First-principles data

crystal  space group  case  functional  result
trigonal ordered MgSe0.5S0.5  P3m1  T/K = 300  r2SCAN meta-GGA  lattice thermal conductivity 19 W/(m K); isotopically pure lattice thermal conductivity 21 W/(m K); lattice thermal conductivity in 100 nm grains 10 W/(m K); lattice thermal diffusivity 13 mm²/s; isochoric heat capacity 1.52 MJ/(m³ K); heat capacity weighted anharmonic linewidth percent of frequency 0.74
rhombohedral ZnMnSn2O6  R3  T/K = 300  r²SCAN+U  lattice thermal conductivity (a) 6.8 W/(m K); lattice thermal conductivity (b) 6.8 W/(m K); lattice thermal conductivity (c) 5.0 W/(m K)